DFT results

CrTi3Sn2(PO4)6 [R3]; r2SCAN+U; sizes of spin moments (with spin-orbit coupling, Cr) 2.39 μB; net spin moment (with spin-orbit coupling) 4.00 μB per formula unit
RbPbCuCl5 [C2/c]; r2SCAN+U+rVV10; sizes of spin moments (with spin-orbit coupling, Cu) 0.58 μB
Hg2RhF8 [P-1]; r2SCAN meta-GGA; sizes of spin moments (with spin-orbit coupling, Rh) 0.56 μB; net spin moment (with spin-orbit coupling) 0.99 μB per formula unit
Ni7Pt5 [C2/m]; r2SCAN meta-GGA; sizes of spin moments (with spin-orbit coupling, Pt) 0.33 μB; net spin moment (with spin-orbit coupling) 7.59 μB per formula unit